LaZrAs (I4/mmm) by DFT (r2SCAN) -> cell volume V (12 atoms) 299.4 Å³, volume per atom 24.95 Å³